Calculated properties

β-tin(II) sulfide by r2SCAN => unit cell volume 197.3 Å³, number of formula units Z 4, volume per atom 24.66 Å³
orthorhombic Al3SbAs2 (Imm2) by PET-OMAD-S (machine-learned potential) => unit cell volume (12 atoms) 297.7 Å³
rhombohedral intermetallic Mg3Ru2In2 (R-3m) by PBEsol => unit cell volume (hexagonal axes) 373.1 Å³, number of formula units Z 3, volume per atom 17.77 Å³
cubic Ru3In2Sb5 (ruthenium indium antimonide) (I-43m) by r²SCAN+rVV10 => unit cell volume (40 atoms) 819.6 Å³